With r²SCAN+rVV10, we obtain for RbDyMgTe3 (space group #63) (remark: 4f levels left out) a convex hull distance ΔE_hull of 9 meV/atom, a volumetric mass density of 5.16 g/cm³ and a ΔEf with SOC of -1.420 eV/atom.
With r²SCAN+rVV10, we obtain for C24H20BCs (space group I-42m) a convex hull distance ΔE_hull of 133 meV/atom, a cohesive energy of 5.23 eV/atom and a volumetric mass density of 1.49 g/cm³.
With r2SCAN, we obtain for Li4PbRhO6 (space group #5) a convex hull distance ΔE_hull of 8 meV/atom, a cohesive energy of 4.21 eV/atom, a volumetric mass density of 5.94 g/cm³ and a ΔEf with SOC of -1.557 eV/atom.
Calculations on LaP5 (space group P21/m) with r2SCAN yield a convex hull distance ΔE_hull of 0.0 meV/atom, a cohesive energy of 4.17 eV/atom and a volumetric mass density of 3.67 g/cm³.
With r²SCAN+rVV10, we obtain for BiSiSe3 (space group R-3) a convex hull distance ΔE_hull of 0.0 meV/atom, a cohesive energy of 3.57 eV/atom, a volumetric mass density of 5.75 g/cm³ and a ΔEf with SOC of -0.423 eV/atom.
Calculations on Ca3MgPa2N6 (space group #12) with r2SCAN yield a convex hull distance ΔE_hull of 46 meV/atom, a cohesive energy of 5.69 eV/atom, a volumetric mass density of 6.51 g/cm³ and a ΔEf with SOC of -1.585 eV/atom.
With r²SCAN+rVV10, we obtain for CsTl3Br4 (space group #65) a convex hull distance ΔE_hull of 49 meV/atom, a cohesive energy of 2.90 eV/atom, a volumetric mass density of 5.74 g/cm³ and a ΔEf with SOC of -1.116 eV/atom.
Calculations on Na2TlLaF8 (space group #47) with r2SCAN yield a convex hull distance ΔE_hull of 27 meV/atom, a cohesive energy of 4.43 eV/atom, a volumetric mass density of 5.37 g/cm³ and a ΔEf with SOC of -3.152 eV/atom.
Calculations on Rb3TlPu2O9 (space group #164) with r²SCAN+U yield a convex hull distance ΔE_hull of 124 meV/atom and a volumetric mass density of 7.09 g/cm³.
With r2SCAN, we obtain for Eu2Nb2O7 (space group #12) a convex hull distance ΔE_hull of 77 meV/atom, a cohesive energy of 6.49 eV/atom and a volumetric mass density of 5.26 g/cm³.
Calculations on Ba2CeInS5 (space group #36) with r²SCAN+rVV10 yield a convex hull distance ΔE_hull of 7 meV/atom, a cohesive energy of 5.01 eV/atom and a volumetric mass density of 4.66 g/cm³.
Calculations on Rb2K2ZnBi2 (space group #166) with r²SCAN+rVV10 yield a convex hull distance ΔE_hull of 11 meV/atom, a cohesive energy of 1.93 eV/atom, a volumetric mass density of 3.80 g/cm³ and a ΔEf with SOC of -0.451 eV/atom.
Calculations on Rb2NpW3O12 (space group #166) with r²SCAN+U yield a convex hull distance ΔE_hull of 51 meV/atom and a volumetric mass density of 6.51 g/cm³.
Calculations on RhSbTe (space group #198) with r2SCAN yield a convex hull distance ΔE_hull of 0.0 meV/atom, a cohesive energy of 3.97 eV/atom, a volumetric mass density of 8.73 g/cm³ and a ΔEf with SOC of -0.546 eV/atom. In experiments on RhSbTe (pyrite type), the density is 8.96 g/cm³ (298 K, X-ray density).
With r²SCAN+U, we obtain for Li2CoF5 (space group #15) a convex hull distance ΔE_hull of 4 meV/atom and a volumetric mass density of 3.42 g/cm³.
Calculations on NH4Zn(NH3)PO4 (space group P21/c) with r²SCAN+rVV10 yield a convex hull distance ΔE_hull of 0.0 meV/atom, a cohesive energy of 4.03 eV/atom and a volumetric mass density of 2.53 g/cm³.
With r2SCAN, we obtain for Rb2CrO4 (space group #62) a convex hull distance ΔE_hull of 0.0 meV/atom, a cohesive energy of 4.48 eV/atom and a volumetric mass density of 3.68 g/cm³. Experiment gives it a density of 3.5 g/cm³ (orthorhombic).
With r2SCAN, we obtain for CmSiS3 (space group #14) a convex hull distance ΔE_hull of 20 meV/atom, a cohesive energy of 4.94 eV/atom, a volumetric mass density of 5.58 g/cm³, a M_tot of 7 μB per formula unit and a ΔEf with SOC of -1.466 eV/atom.
Calculations on Zn4MnSe5 (space group #8) with r2SCAN yield a convex hull distance ΔE_hull of 7 meV/atom, a cohesive energy of 3.04 eV/atom and a volumetric mass density of 5.09 g/cm³. Experiment gives Zn0.8Mn0.2Se (alloy, wurtzite, P63mc) a density of 5.0685 g/cm³ (X-ray density, X-ray diffraction).
With r2SCAN, we obtain for Y2BeO4 (space group #62) a convex hull distance ΔE_hull of 29 meV/atom, a cohesive energy of 6.93 eV/atom and a volumetric mass density of 4.58 g/cm³.
With r²SCAN+U, we obtain for Li4Cr3(CO3)6 (space group #2) a convex hull distance ΔE_hull of 65 meV/atom and a volumetric mass density of 2.97 g/cm³.
Calculations on AgVO(AsO4) (space group #14) with r²SCAN+U yield a convex hull distance ΔE_hull of 0.0 meV/atom and a volumetric mass density of 5.35 g/cm³.
Calculations on Pb4GeS5 (space group #79) with r²SCAN+rVV10 yield a convex hull distance ΔE_hull of 48 meV/atom, a cohesive energy of 3.75 eV/atom, a volumetric mass density of 6.98 g/cm³ and a ΔEf with SOC of -0.466 eV/atom.
With r2SCAN, we obtain for AgMgInF6 (space group #102) a convex hull distance ΔE_hull of 39 meV/atom, a cohesive energy of 4.12 eV/atom and a volumetric mass density of 4.80 g/cm³.
With r²SCAN+rVV10, we obtain for C4H14N16O2 (space group #2) a convex hull distance ΔE_hull of 263 meV/atom, a cohesive energy of 4.15 eV/atom and a volumetric mass density of 1.72 g/cm³.
Calculations on Cs3HoEr2S6 (space group #12) with r²SCAN+rVV10 (remark: 4f levels left out) yield a convex hull distance ΔE_hull of 3 meV/atom and a volumetric mass density of 5.38 g/cm³.
With r²SCAN+U+rVV10, we obtain for TlBiNiCl6 (space group #149) a convex hull distance ΔE_hull of 53 meV/atom, a volumetric mass density of 4.33 g/cm³ and a ΔEf with SOC of -1.015 eV/atom.
With r²SCAN+rVV10, we obtain for C12H18CdN10O10P2 (space group P-1) a convex hull distance ΔE_hull of 193 meV/atom, a cohesive energy of 4.72 eV/atom and a volumetric mass density of 2.06 g/cm³.
With r²SCAN+rVV10, we obtain for CaPtCl6 (space group #15) a convex hull distance ΔE_hull of 0.0 meV/atom, a cohesive energy of 3.50 eV/atom, a volumetric mass density of 3.88 g/cm³ and a ΔEf with SOC of -1.482 eV/atom.
Calculations on PrNdO2Cl2 (space group #99) with r2SCAN (remark: 4f levels left out) yield a convex hull distance ΔE_hull of 1 meV/atom and a volumetric mass density of 5.69 g/cm³.
With r²SCAN+U, we obtain for Sr2FeSbO6 (space group P21/c) a convex hull distance ΔE_hull of 0.0 meV/atom, a volumetric mass density of 5.97 g/cm³ and a ΔEf with SOC of -2.459 eV/atom.
With r²SCAN+U, we obtain for V12O29 (space group P-1) a convex hull distance ΔE_hull of 29 meV/atom and a volumetric mass density of 3.57 g/cm³.